First-principles data

## YZn17Al (No. 160)
r²SCAN results
interband ε2 (0.5 eV): 141
interband ε2 (0.75 eV): 105
interband ε2 (1 eV): 73
interband ε2 (1.25 eV): 44
interband ε2 (1.5 eV): 46
interband ε2 (2 eV): 37

## aluminate sodalite Sr4Al6O12Se, hole transport
HSE06 + SOC results
remark: The holes are so heavy that they may hop rather than move in bands, which the calculation assumes
highest power factor over relaxation time (300 K): 2.3 ×10¹⁰ W/(m K² s)
highest power factor over relaxation time (600 K): 1.3 ×10¹⁰ W/(m K² s)
highest power factor over relaxation time (900 K): 0.91 ×10¹⁰ W/(m K² s)

## ordered ZnSe0.25S0.75 (No. 215), point defect V_Zn
r2SCAN with HSE06 band edges results
remark: further charges may be stable
zero phonon line (electron capture at charge -1): 1.82 eV
relaxation energy (electron capture at charge -1): 0.39 eV
mean phonon energy (electron capture at charge -1): 23 meV
lower bound on the Huang Rhys factor (electron capture at charge -1): 16.9
classical barrier to nonradiative capture (electron capture at charge -1): 1.29 eV
emission peak if radiative (electron capture at charge -1): 1.42 eV

## Ac3FeO6 (No. 36)
r2SCAN+U results
electron mass (along a): 2.1 m_e
electron mass (along b): 2.9 m_e
electron mass (along c): 4.0 m_e

## Sc10Ga3Te3 (No. 189)
r²SCAN results
states at Fermi level with spin-orbit coupling: 0.57 per eV per atom

## LaPO (No. 63)
r²SCAN results
unscreened plasma energy of free electrons: 3.36 eV
least unscreened plasma energy over polarisations: 0.29 eV
lowest plasmon: 2.21 eV
width of clear window above plasmon: 0.24 eV
sunlight absorbed by an opaque piece: 63 %
daylight through a 10 nm film: 88 %

## RhV2Te6 (No. 12)
r2SCAN+rVV10 results
field gradient Vzz (Rh): -1.39 ×10²¹ V/m²
field gradient's asymmetry (Rh): 0.54
field gradient Vzz (V): 2.85 ×10²¹ V/m²
field gradient's asymmetry (V): 0.23
quadrupole coupling size (V): 3.59 MHz
highest NQR line (V): 0.764 MHz

## Mn3SiS2F6 (No. 5)
r2SCAN+U results
formation energy: -2.5 eV/atom